Q: What does PET-OMat-S (machine-learned potential) give for Pd2Nb3 (I4/mmm)?
A: The V/N is 16.9 Å³/atom.

Q: What does hybrid DFT (HSE06) give for an interstitial H atom (H_i) in a-Zn0.2Sn0.2O0.6 (avg. over sites) (remark: this method failed its lab check; a learned potential made the glass; only 1 of 6 sites gave a value)?
A: The (+/−) CTL above the VBM is 3.39 eV and the (+/−) CTL below the CBM is -0.89 eV.

Task: estimate the DFT (r2SCAN) result for Al8Mg3Sr3 (Immm).
Answer: real permittivity ε′ at 633 nm -0.84 and absorptive part ε2 of the complex permittivity for 633 nm light 31

Task: estimate the r2SCAN+rVV10 result for amorphous Ge48S37Se15 (remark: a learned potential made the glass).
Answer: density (d) 3.910 g/cm3, Young's modulus of elasticity 31.121 GPa, mean coordination 2.943, bond length (mean) 2.387 angstrom and energy of formation ΔEf -0.162 eV/atom

Task: estimate the DFT (r2SCAN) result for Ni3Fe (P63/mmc).
Answer: compression modulus 212 GPa

Q: What does DFT (r2SCAN) give for YCo2SiC (Cmcm)?
A: The Y 4d projected DOS at the Fermi level (states/eV per Y atom) is 0.21, the Co 3d projected DOS at the Fermi level (states/eV per Co atom) is 0.52, the Si 3p projected DOS at the Fermi level (states/eV per Si atom) is 0.13 and the C 2p projected DOS at the Fermi level (states/eV per C atom) is 0.18.

Task: estimate the DFT (r2SCAN) result for Co2CaP2 (P4/nmm) (remark: the magnetic order is undecided).
Answer: net spin moment 0.00 μ_B/atom

Task: estimate the DFT (r2SCAN) result for RuPdBaO6 (P312).
Answer: magnetic ordering (Curie) temperature 90 K, MFA critical temperature Tc 114 K, paramagnetic Curie–Weiss temperature 114 K and energy width of the spin-wave spectrum 46 meV